Simulation summary

Within rSCAN, Nb2Tl intermetallic (I4/mmm) is found to have a volume of the conventional unit cell (Z = 2) of 118.0 Å³ and a volume per atom of 19.67 Å³.